First-principles data

Within GFN1-xTB (tight binding), Mo₂S₃Se [P3m1, no. 156] (remark: doubtful: it relaxed to a cell whose proportions differ from the given one's by over 8%) is found to have a conventional cell volume of 110.7 Å³ and a number of formula units Z of 1. Within r²SCAN, Y₃InS₆ [Ia3̄, no. 206] is found to have a conventional cell volume (80 atoms) of 2002 Å³. Si₃C [R3m, no. 160] was studied in GFN1-xTB (tight binding), where its cell volume (hexagonal axes) equals 195.2 Å³ and its number of formula units Z equals 3. Within PBEsol, FrScTe₂ [P6₃/mmc, no. 194] is found to have a unit cell volume (8 atoms) of 281.2 Å³. BaCaLaZnO4F [Fmmm] was studied in PBE0, where its cell volume V (Z = 8) equals 1048 Å³. Within PBEsol, NbCrSi [P6̄2m, no. 189] is found to have a cell volume (Z = 3) of 123.0 Å³ and a volume per atom of 13.67 Å³. Within PET-OMAD-S (machine-learned potential), Hf₄InC₃ [P6₃/mmc, no. 194] is found to have a conventional cell volume (Z = 2) of 236.5 Å³. Mg₃Ga₂Se₆ [R3, no. 146] was studied in r²SCAN+rVV10, where its conventional cell volume (hexagonal axes, Z = 3) equals 859.3 Å³. NbMo₃N₄ [C2/m, no. 12] was studied in PBE, where its unit cell volume equals 328.6 Å³ and its number of formula units Z equals 4. Within PBEsol, Ga₃AlAs₃Sb [R3m, no. 160] is found to have a conventional cell volume (hexagonal axes) of 581.0 Å³, a number of atoms in the cell of 24 and a volume per atom of 24.21 Å³. Within revTPSS, Heusler Co₂FeIn is found to have a unit-cell volume of 204.7 Å³ and a number of formula units Z of 4. TiSn₂O₆ [P3̄1m, no. 162] was studied in HSE06, where its unit cell volume (9 atoms) equals 100.5 Å³ and its volume per atom equals 11.17 Å³. Within r²SCAN, Li₃LuBi₂ [I4̄2d, no. 122] is found to have a unit cell volume (24 atoms) of 649.2 Å³. Within MACE-MPA-0 (machine-learned potential), GaZn₂ [I4/mmm, no. 139] is found to have a volume of the conventional unit cell (Z = 2) of 99.15 Å³. Within PET-OMAD-S (machine-learned potential), WZnAl2 [I-4m2] is found to have a unit-cell volume of 115.0 Å³, a number of atoms in the cell of 8 and a volume per atom of 14.38 Å³. AgCu15Zn8Si8S32 [P1] was studied in r²SCANh, where its conventional cell volume equals 1160 Å³ and its number of atoms in the cell equals 64.